First-principles data

1. m-ZrO2, F(i)–Y(Zr) complex: HSE06 hybrid DFT (remark: Y_Zr–F_i(0) can rearrange into a lower defect; the host may rearrange around Y_Zr–F_i(0); Y_Zr–F_i can rearrange into a lower defect) total magnetic moment in charge state 0 0 μ_B
2. 3C-SiC, Gd(C): r²SCAN with HSE06 band edges (remark: further charges may be stable) unpaired electron count excluding 4f shells at charge +3 0.00, unpaired electron count excluding 4f shells at charge +2 1, unpaired electron count excluding 4f shells at charge +1 0.00, unpaired electron count excluding 4f shells at charge 0 1
3. B6Sb (P-3m1): r2SCAN meta-GGA calculated direct gap E_g^dir 1.15 eV
4. Ba1 Cu2 O4 (#88): r2SCAN meta-GGA high-frequency dielectric constant 8.25, ionic dielectric constant 4.47, refractive index (RI) 2.87, double refraction 0.753, below-gap reflectance 0.234, optical polarizability 15.7 Å³ per formula unit
5. Ho1 Pt3 (#221): r2SCAN meta-GGA ε_1 at 633 nm 17, imaginary part of the dielectric function at 633 nm 15
6. Al4 Cs1 Li1 Sb2 Te4 (#119), temperature: 300, doping: 20: scattering in proportion to the density of states in r²SCAN with spin-orbit coupling thermopower at room temperature for electron doping of 10²⁰ cm⁻³ in the DOS scattering model -14 uV/K, Seebeck coefficient α at room temperature for 10²⁰ cm⁻³ hole doping with relaxation time τ ∝ 1/DOS 94 uV/K
7. Ag1 Te2 Zr6 (#189): r2SCAN meta-GGA bulk modulus B 116 GPa
8. In1 Ru4 Ti5 (#123): r2SCAN meta-GGA 3d-projected electron count per Ti site in the occupied bands 2.8, titanium 3d band centre (filled states only, Fermi level at zero) -2.58 eV, 4d-projected electron count per Ru site in the occupied bands 7.4, ruthenium 4d band centre (filled states only, Fermi level at zero) -3.17 eV, 5s-projected electron count per In site in the occupied bands 1.1, indium 5s band centre (filled states only, Fermi level at zero) -6.64 eV
9. Al2 Cr1 N2 Ti3 (#194), double counting: following, bands: pbesol, kelvin: 600: PBEsol+DMFT at 600 K, paramagnetic E_g (DMFT, paramagnetic) 0.0 eV, DMFT persistent local moment 1.96 μ_B, DMFT instantaneous local magnetic moment 2.72 μ_B
10. Ag1 Al2 Cu1 S4 (#121), positive charge carriers (holes): r²SCAN+SOC thermopower at 900 K for a doping level of 1e+18 cm⁻³ 791 uV/K, thermopower at 900 K for a doping level of 1e+19 cm⁻³ 593 uV/K, thermopower at 900 K for a doping level of 1e+20 cm⁻³ 396 uV/K, thermopower at 900 K for a doping level of 1e+21 cm⁻³ 208 uV/K
11. P6_3/mmc Zr2N2S(0001)/P4_12_12 SiO2(101) heterojunction: r²SCAN+rVV10 with HSE06 band edges barrier height for holes going from Zr2N2S to SiO2 3.01 eV, barrier height for electrons going from SiO2 to Zr2N2S -3.11 eV
12. NaCl-type LaBi(100) surface: r²SCAN+rVV10 specific surface energy 0.64 J m⁻²
13. SrBa2YTe4 (P2/m): BEEF-vdW cell volume per atom 38.6 Å³ per atom
14. Al4 Zn1 (#166): r2SCAN meta-GGA 3d-projected electron count per Zn site in the occupied bands 9.9, zinc 3d band centre (filled states only, Fermi level at zero) -7.93 eV, 3p-projected electron count per Al site in the occupied bands 2.2, aluminum 3p band centre (filled states only, Fermi level at zero) -4.52 eV
15. Ba1 Be2 Co1 F8 (#12): r²SCAN+U cell volume per atom 13.6 Å³ per atom
16. Ge2 Li4 N6 Sr3 (#12): r2SCAN meta-GGA high-frequency dielectric constant 5.00, ionic dielectric constant 15.8, refractive index (RI) 2.24, double refraction 0.109, below-gap reflectance 0.146, optical polarizability 26.4 Å³ per formula unit